DFT results

| formula | symmetry | system | method | result |
|---|---|---|---|---|
| Sr3Mg2Al9 | Immm | - | DFT-r2SCAN | CIE L* 83; color coordinate a* -1; b* (CIELAB color) -3; CIE 1976 a,b chroma 3 |
| B2PAs | I-42d | -1.5% uniaxial strain parallel to [110] | DFT-PBEsol | ΔE vs. the undeformed cell 3.094 meV/atom; uniaxial stress (+ tensile, − compressive) -5.351 GPa |
| Ba2GaTaO6 | Fm-3m | - | DFT-r2SCAN | incompressibility 172 GPa |
| Ba2AgGa | P4/mmm | - | DFT-r2SCAN | unscreened free-carrier plasma energy ħω_p 3.65 eV; smallest principal value of unscreened ħω_p 3.53 eV; lowest plasmon energy 9.07 eV; negative of the ratio of the real to the imaginary part of the permittivity at 633 nm 0.44; solar-weighted absorptance of an optically thick sample 40 %; T_lum (film thickness 10 nm) 45 % |
| Sc4FeTe | C2/c | - | DFT-r2SCAN | average Sc Bader charge 1.10 e; average Fe Bader charge -2.60 e; average Te Bader charge -1.80 e |
| Sc4ZrHg | P4/mmm | - | PET-OMat-S (machine-learned potential) | lowest zone-centre optic mode frequency (negative when imaginary) 57.08 cm⁻¹ |
| TlVAsO6 | C2 | - | DFT-r2SCAN | shortest As–O bond length 1.81 Å; shortest V–O bond length 1.87 Å; shortest Tl–O bond length 2.26 Å |
| Y2Au15In2 | R-3m | - | DFT-r2SCAN | Im ε_inter at ħω = 0.5 eV 133; Im ε_inter at ħω = 0.75 eV 84; Im ε_inter at ħω = 1 eV 51; Im ε_inter at ħω = 1.25 eV 30; Im ε_inter at ħω = 1.5 eV 20; Im ε_inter at ħω = 2 eV 11 |
| AgZnGaS3 | Cm | - | DFT-r2SCAN | mean coefficient of linear thermal expansion at 1000 K 8.5 10⁻⁶/K; mean coefficient of linear thermal expansion at 1300 K 8.6 10⁻⁶/K |
| Ge2P2S6 | Pc | - | r2SCAN+rVV10 | elastic tensor component C46 -1.5 GPa |
| MgMn3TiO8 | Cm | - | r2SCAN+U | main component V_zz of the EFG tensor at Mg 0.59 ×10²¹ V/m²; magnesium electric field gradient (EFG) asymmetry parameter 0.66; magnitude of C_Q(Mg) 2.86 MHz; max. NQR freq. (Mg) 0.801 MHz; main component V_zz of the EFG tensor at Ti -5.12 ×10²¹ V/m²; titanium electric field gradient (EFG) asymmetry parameter 0.74 |
| Cs2Cd2S3 | C2/m | - | phonons at Γ and the response to a field (r2SCAN+rVV10) | low-frequency dielectric constant used as input to AMSET 10.5; effective energy of the polar optical phonons 22 meV |
| Y2NiTiO6 | P21/c | 300 K | r2SCAN+U | phonon thermal conductivity along the a axis 5.3 W/mK; lattice thermal conductivity along the b axis 5.3 W/mK; lattice thermal conductivity along the c axis 5.2 W/mK |
| TaNbSb2O10 | Amm2 | - | DFT-r2SCAN | average volume per atom 16.8 Å³ per atom |
| Bi4Sb2S3 | P-3m1 | +1.5% biaxial strain in the (0001) plane | HSE06+D3 | length of lattice vector a 4.271 Å; unit-cell parameter c 16.47 Å; density 7.500 g/cm3; average distance from each atom to its closest neighbor 2.897 Å; minimum first-shell distance around S 2.752 Å; maximum distance from S to its first-shell neighbors 3.018 Å |
| Zr6CN2 | P-31m | - | DFT-r2SCAN | magnetization M 0.23 μB per atom |